First-principles data

[r²SCAN] body-centered cubic silver(I) phosphate (remark: signs depend on the cell's orientation): second-order nonlinear coefficient d14 = -8.67 pm/V